Simulation summary

| crystal | symmetry | functional | remark | result |
|---|---|---|---|---|
| yttrium fluoroselenide | #129 | GGA-PBEsol | - | conventional cell volume 123.6 Å³; number of formula units Z 2 |
| Cd5Se3Te2 | #119 | HSE06 | - | conventional cell volume 628.7 Å³; number of formula units Z 2; volume per atom 31.43 Å³ |
| Mn2Cu3Ni3 | P-4m2 | MACE-MPA-0 (machine-learned potential) | - | conventional cell volume 96.50 Å³; number of atoms in the cell 8 |
| rock salt rubidium bromide | #225 | GGA-PBE | - | conventional cell volume 346.2 Å³; number of atoms in the cell 8 |
| Zr5Mn4Zn | #123 | r²SCAN | - | conventional cell volume (Z = 1) 188.6 Å³ |
| YScNi2Al4 | Amm2 | r²SCAN | - | conventional cell volume 267.5 Å³; number of formula units Z 2 |
| Sc3Zn4Si2 | P-62m | GGA-PBEsol | - | conventional cell volume (Z = 1) 144.4 Å³ |
| magnesium silicon arsenide | #33 | PET-MAD-S 1.6 (machine-learned potential) | - | conventional cell volume (16 atoms) 377.2 Å³ |
| B20 chromium monogermanide | - | r²SCAN | doubtful | conventional cell volume (8 atoms) 111.2 Å³; volume per atom 13.90 Å³ |
| AgAu2Cu2 | #12 | r²SCAN | - | conventional cell volume (Z = 2) 151.7 Å³ |
| dinickel boride | #140 | MS1 | - | conventional cell volume 101.7 Å³; number of atoms in the cell 12 |
| NaHgBiF6 | P3 | vdW-DF3-opt1 | - | conventional cell volume 117.3 Å³; number of atoms in the cell 9 |
| zinc blende magnesium telluride | - | GGA-PBEsol | - | conventional cell volume 267.2 Å³; number of formula units Z 4 |
| Y3GaN4 | #166 | GGA-PBEsol | - | conventional cell volume (hexagonal axes, Z = 3) 313.1 Å³ |
| Nd4O5Se | #164 | r²SCAN | - | conventional cell volume (Z = 1) 174.2 Å³; volume per atom 17.42 Å³ |
| Ni3PdPt2Si3 | #38 | GGA-PBE | - | conventional cell volume 238.7 Å³; number of atoms in the cell 18 |